DFT results

crystal  space group  method  ε2 at 3 eV excluding the intraband (Drude) term  ε2 at 5 eV excluding the intraband (Drude) term
SrCa2YSe4  No. 10  r²SCAN+rVV10  0.22  5.4